Computed values

r²SCAN with HSE06 band edges gives Mg on the Y site (MgY) in X2-Y₂SiO₅ in No. 15 (site 8f at 0.14 0.12 0.84) (remark: further charges may be stable) an emission width at 300 K (electron capture at charge 0) of 0.75 eV. r²SCAN with HSE06 band edges predicts that an O vacancy (VO) in GaAlO₃ in No. 33 (site 4a at 0.15 0.83 0.82) (remark: further charges may be stable) has an emission width at 300 K (hole capture at charge +1) of 0.81 eV. r²SCAN+rVV10 with HSE06 band edges predicts that an O vacancy (VO) in TeO₂ in No. 15 has an emission width at 300 K (electron capture at charge +2) of 0.58 eV. hybrid DFT (HSE06) gives a Se vacancy (VSe) in cristobalite-like GeSe₂ in No. 122 an emission width at 300 K (hole capture at charge -1) of 0.39 eV. r²SCAN with HSE06 band edges gives O vacancy in NdB3O6 in C2/c (site 8f at 0.11 0.11 0.71) an emission width at 300 K (hole capture at charge -1) of 1.01 eV. r²SCAN with HSE06 band edges predicts that Cr on the Si site (CrSi) in zinc-blende Ge₀.₅Si₀.₅ (remark: further charges may be stable) has an emission width at 300 K (hole capture at charge -1) of 0.20 eV. r²SCAN+rVV10 with HSE06 band edges predicts that a Sn-on-Ba antisite (SnBa) in Ba₅SnTe₆ in No. 12 (site 4g at 0 0.33 0) (remark: further charges may be stable) has an emission width at 300 K (electron capture at charge +1) of 0.38 eV. r²SCAN with HSE06 band edges gives a Li-on-Ta antisite (LiTa) in LiTa₃O₈ in No. 15 (site 8f at 0.24 0.09 0.75) an emission width at 300 K (electron capture at charge +1) of 0.83 eV. r²SCAN with HSE06 band edges predicts that a Ga-on-Ge antisite (GaGe) in α-Ga₄GeO₈ has an emission width at 300 K (electron capture at charge 0) of 0.67 eV. r²SCAN with HSE06 band edges gives a F vacancy (VF) in CaCuSF in No. 129 an emission width at 300 K (hole capture at charge 0) of 0.52 eV. r²SCAN with HSE06 band edges gives P on the O site (PO) in alpha-Al₂O₃ (remark: further charges may be stable) an emission width at 300 K (hole capture at charge -1) of 0.78 eV. hybrid DFT (HSE06) predicts that Mo on the Si site (MoSi) in zinc-blende SiC has an emission width at 300 K (hole capture at charge 0) of 0.41 eV.